Calculated properties

Sr6Co5O15 (C2); r2SCAN+U; effective hole mass along a direction 2° from the a axis 20 m0; b-axis hole effective mass 27 m0; hole effective mass at 2° from the c* axis 48 m0
cesium hexabromoniobate(V) (No. 15); r2SCAN+rVV10; a-axis hole effective mass 1.8 m0; b-axis hole effective mass 5.3 m0; effective hole mass along the ab-plane normal 7.5 m0